First-principles data

compound & symmetry & theory & remark & result & lab value \\
\hline
phenakite-type dilithium tetrafluoroberyllate & - & HSE & - & high-frequency dielectric constant ε∞ 1.74; refractive index n 1.32; birefringence δ 0.005; reflectance in the transparent region below the gap 0.019; electronic polarizability 3.54 Å³ per formula unit & refractive index = 1.3 (rhombohedral), size of the birefringence = 0.006 (rhombohedral) \\
Na3Cu(NO3)(P2O7)·3H2O & P21/m & r2SCAN and HSE06 & - & high-frequency dielectric constant ε∞ 2.29; phonon contribution to the static permittivity 3.44; refractive index n 1.51; birefringence δ 0.059; reflectance in the transparent region below the gap 0.042; electronic polarizability 20.1 Å³ per formula unit & - \\
Ba2SmMoO6 & P-1 & r2SCAN+U and HSE06 & - & high-frequency dielectric constant ε∞ 4.60; phonon contribution to the static permittivity 32.5; refractive index n 2.14; birefringence δ 0.032; reflectance in the transparent region below the gap 0.132; electronic polarizability 20.0 Å³ per formula unit & - \\
BaLa2CrO5 & Immm & PBEsol+U & has imaginary modes & high-frequency dielectric constant ε∞ 5.38; refractive index n 2.32; birefringence δ 0.074; reflectance in the transparent region below the gap 0.158; electronic polarizability 19.8 Å³ per formula unit; largest ωLO among the polar modes 754 cm⁻¹ & - \\
LiSmP4O12 & C2/c & HSE & - & high-frequency dielectric constant ε∞ 2.54; refractive index n 1.59; birefringence δ 0.015; reflectance in the transparent region below the gap 0.052; electronic polarizability 18.3 Å³ per formula unit & - \\
Ba3Dy4O9 & R32 & r²SCAN & - & high-frequency dielectric constant ε∞ 3.93; refractive index n 1.98; birefringence δ 0.026; reflectance in the transparent region below the gap 0.109; electronic polarizability 32.2 Å³ per formula unit; largest ωLO among the polar modes 672 cm⁻¹ & - \\
AgSiBO4 & I-4 & HSE & - & high-frequency dielectric constant ε∞ 2.91; refractive index n 1.71; birefringence δ 0.016; reflectance in the transparent region below the gap 0.068; electronic polarizability 7.29 Å³ per formula unit & - \\
RbAu(SeO4)2 & C2/m & HSE & - & high-frequency dielectric constant ε∞ 3.11; refractive index n 1.76; birefringence δ 0.375; reflectance in the transparent region below the gap 0.076; electronic polarizability 18.7 Å³ per formula unit & - \\
Ba3CaSb2O9 & P-3m1 & HSE & - & high-frequency dielectric constant ε∞ 3.89; refractive index n 1.97; birefringence δ 0.005; reflectance in the transparent region below the gap 0.107; electronic polarizability 25.6 Å³ per formula unit & - \\
Rb2RhF6 & P-3m1 & r2SCAN and HSE06 & - & high-frequency dielectric constant ε∞ 2.37; phonon contribution to the static permittivity 3.44; refractive index n 1.54; birefringence δ 0.030; reflectance in the transparent region below the gap 0.045; electronic polarizability 10.8 Å³ per formula unit & - \\
Suzuki-type Li6MgBr8 & - & r²SCAN & - & high-frequency dielectric constant ε∞ 3.18; phonon contribution to the static permittivity 8.94; refractive index n 1.78; birefringence δ 0.000; reflectance in the transparent region below the gap 0.079; electronic polarizability 33.2 Å³ per formula unit & - \\
Cs2Cu2TiSe4 & P4_2/mcm & r2SCAN and r2SCAN+rVV10 & - & high-frequency dielectric constant ε∞ 5.61; phonon contribution to the static permittivity 2.37; refractive index n 2.37; birefringence δ 0.296; reflectance in the transparent region below the gap 0.165; electronic polarizability 35.0 Å³ per formula unit & - \\